Calculated properties

When Co3PO4F3 in R3 is calculated with vdW-DF-cx (remark: another spin order may be lower), the M<sub>tot</sub> per f.u. is 9.00 μB.
We ran r²SCAN on SrCdAl3 in I-4m2 and found that its total magnetic moment is 0.00 μB per formula unit.